Simulation summary

With PBEsol, we obtain for BaCd (Pm-3m) a conventional cell volume (Z = 1) of 71.40 Å³.
With r²SCAN+rVV10, we obtain for Sr2Ti2SnO8 (C2/m) a conventional cell volume of 358.9 Å³ and a number of formula units Z of 2.